Calculations on GaZnZr [P63/mmc] with r²SCAN yield an ε_1 at 633 nm of 4.4 and an imaginary permittivity ε″ at 633 nm of 20.

Calculations on Zr10Si7 [P-31m] with r²SCAN yield a spectral reflectance R(λ) at 450 nm of 45 %, a spectral reflectance R(λ) at 550 nm of 47 %, a spectral reflectance R(λ) at 633 nm of 48 % and a spectral reflectance R(λ) at 650 nm of 48 %.

Calculations on GaSCl [Pnnm] with HSE06+D3 yield a calculated smallest valence-to-conduction band separation at the same k-point of 4.37 eV, a D_calc of 3.26 g/cm³ and a ΔE vs. competing phases of -23 meV/atom.

Calculations on Rb2SiAs2 [Ibam] with r2SCAN+rVV10 yield a shear modulus G of 9 GPa and a Young's modulus E of 25 GPa.

With r²SCAN, we obtain for BaSr2Zn9 [R-3m] a hyperbolic bandwidth of 0.00 eV and an absorptive part ε_2 of the interband dielectric function averaged from 800 to 2500 nm of 57.

Calculations on P on Si's site in La3AgSiS7 [P63] with r2SCAN with HSE06 band edges (remark: further charges may be stable) yield a zero-phonon line for hole capture in charge state -3 of 2.33 eV, a Franck–Condon relaxation energy on hole trapping by the -3 charge state of 0.65 eV, an average vibrational quantum for hole capture by a center of charge -3 of 26 meV, a lower-bound estimate of the Huang–Rhys parameter S for hole trapping in charge state -3 of 24.7, a classical barrier ΔE_b for non-radiative hole capture in the -3 charge state of 1.09 eV and a PL band maximum ħω_max for radiative capture of a VBM hole in charge state -3 of 1.68 eV.

With r2SCAN+rVV10, we obtain for SnBa2 [Fm-3m] a net magnetic moment μ of 0.0 μ_B/atom.

Calculations on C2H8Hg3NSb3Se8 [Aem2] with r2SCAN+rVV10 yield a m_h* along c of 3.3 mₑ, a b-axis hole effective mass of 3.7 mₑ and an effective hole mass parallel to a of 4.5 mₑ.

Calculations on Au2AgMg [I4/mmm] with PBEsol with spin–orbit coupling yield a plasma frequency of 8.1 eV, a Fermi-surface rms of the electron group velocity of 1.20 ×10⁶ m/s, a logarithmic moment ω_ln of the Eliashberg function of 9.6 meV, an Allen–Dynes root-mean-square phonon frequency ω_2 of 13 meV, a λ⟨(ħω)²⟩ of 46 meV² and a median phonon energy weighted by α²F(ω)/ω of 9.0 meV.

Calculations on C6H10N18O4 [P21/c] with r2SCAN+rVV10 yield an electron DOS mass m_de of 15 mₑ, a 300 K effective density of conduction-band states N_C of 1.4e+21 cm^-3, a CB1–CB2 separation of 0.00 eV, a hole mass of 5.5 mₑ, a m_dh* of 7.8 mₑ and a VB effective density of states at 300 K of 5.4e+20 cm^-3.

With MACE-MPA-0 (machine-learned potential), we obtain for Na4Rb2KCsTe4 [I4mm] an isotropic shear modulus μ (Hill approximation) of 8.48 GPa, an aggregate Young's modulus Y (VRH) of 21.75 GPa, an elastic stiffness constant C11 of 28.24 GPa, an elastic stiffness constant C12 of 8.07 GPa, an elastic stiffness constant C13 of 13.04 GPa and an elastic stiffness constant C33 of 25.33 GPa.

Calculations on Sn2ZnSiO5 [P1] with r2SCAN+rVV10 yield a D_calc of 5.06 g/cm³, a ΔE vs. competing phases of 70 meV/atom and a cohesive energy of 5.06 eV/atom.

Calculations on Mg vacancy in Mg4ZnO5 [C2/m] (site 4i at 0.2 0 0.8, in the growth that favours it most) with r2SCAN with HSE06 band edges yield a defect formation energy of the +2 charge state for E_F at the valence band edge of 3.71 eV, a defect formation energy of the -1 charge state for E_F at the valence band edge of 4.62 eV and a defect formation energy of the -2 charge state for E_F at the valence band edge of 6.27 eV.

With r²SCAN, we obtain for NaP2 [C2/m] an average vibrational frequency of the sodium atoms of 135 cm-1 and an average vibrational frequency of the phosphorus atoms of 277 cm-1.

Calculations on W(PO4)F [C2/c] (at 300 K) with r2SCAN+U yield a lattice thermal conductivity along the a axis of 3.8 W/(m K), a lattice thermal conductivity κ_l in the b direction of 2.9 W/(m K) and a lattice thermal conductivity along the c axis of 3.9 W/(m K).

Calculations on Ca3NiPd [P21/m] with r²SCAN yield a nearest-neighbour Ni–Ni distance of 2.24 Å, a minimum Ca–Ni interatomic distance of 2.85 Å and a minimum Ca–Pd interatomic distance of 2.97 Å.